Calculated properties

Calculations on Ca3Ir2Ga2 (space group Pbcm, no. 57) with r²SCAN yield a states at Fermi level with spin-orbit coupling of 0.43 per eV per atom.
With PBEsol, we obtain for ScGa2AlSb4 (space group C2/m, no. 12) a lowest optical phonon at the zone centre (negative if imaginary) of 40.07 cm⁻¹.
With r2SCAN shifted to the HSE06 gap, we obtain for GaV4Te4Se4 (space group F-43m, no. 216) a refractive index at long wavelengths of 3.52, an electronic permittivity of 12.4, a refractive index at 589 nm of 4.06, an onset of direct absorption at 1 per μm of 1.22 eV, a calculated onset above band gap of 0.53 eV and an onset of direct absorption at 10 per μm of 1.69 eV.
Calculations on ZrPd6Pt2 (space group C2/m, no. 12) with r²SCAN yield a permittivity at 633 nm (ε1) of -9.6 and a permittivity at 633 nm (ε2) of 23.
With EAM (force field), we obtain for W2Pt2AlCu (space group P21/m, no. 11) (-2% equibiaxial strain in (001)) a volume of 15.2 Å³/atom.
Calculations on Ag7CrF12 (space group R-3, no. 148) with r2SCAN+U yield a site moments (Cr) of 2.35 μB.
Calculations on Ti3Fe2Ag (space group P4/mmm, no. 123) with r²SCAN yield a states at the Fermi level of 0.59 per eV per atom.
With r²SCAN, we obtain for Mg2Ag3In (space group C2/c, no. 15) an interband ε2 (0.5 eV) of 148, an interband ε2 (0.75 eV) of 60, an interband ε2 (1 eV) of 43, an interband ε2 (1.25 eV) of 33, an interband ε2 (1.5 eV) of 29 and an interband ε2 (2 eV) of 19.
Calculations on monoclinic wolframite-type CuWO4 with r²SCAN yield a net moment of 0.00 μB/atom.
With r²SCAN, we obtain for TaPd5As (space group P4/mmm, no. 123) a states at the Fermi level per eV per atom of its element (Ta 5d) of 1.37, a states at the Fermi level per eV per atom of its element (Pd 4d) of 0.28, a states at the Fermi level per eV per atom of its element (As 4s) of 0.096 and a states at the Fermi level per eV per atom of its element (As 4p) of 0.51.
With r2SCAN+rVV10, we obtain for P42/nmc ZrO2(101) on R-3m GaGeTe(0001) a work of separation of 0.33 J/m², a shortest distance across of 3.27 Å and an interface dipole of 0.63 eV.
Calculations on KSbTe2 (space group R-3m, no. 166) with G0W0 from r2SCAN (with r2SCAN's spin-orbit coupling added) yield a calculated least direct gap by G0W0 with spin-orbit coupling of 1.55 eV and a calculated excess of the least direct gap over the band gap by G0W0 with spin-orbit coupling of 0.38 eV.
As measured, CaCO3 (R-3c) has a surface energy of 0.23 J/m² (single crystal, solid-vapour). Calculations on the (112) surface of aragonite CaCO3 (space group Pnma) with r²SCAN yield a surface energy of 0.60 J/m2.
Calculations on Cu2GaAlS4 (space group I-4, no. 82) with r²SCAN yield a shear modulus of 38.8 GPa, a Young's modulus of 101 GPa, a Poisson ratio of 0.31, a density of 3.96 g/cm³, a hydrostatic bulk modulus of 87.1 GPa and a universal anisotropy index of 0.81.
With r²SCAN, we obtain for Zr2NiAs (space group P21/m, no. 11) a mean interband ε2 from 800 to 2500 nm of 32.
Calculations on Ga2SiO5 (space group P-1) with r²SCAN yield a density of 5.12 g/cm³, an energy above competing phases of 25 meV/atom and a cohesive energy of 5.48 eV/atom.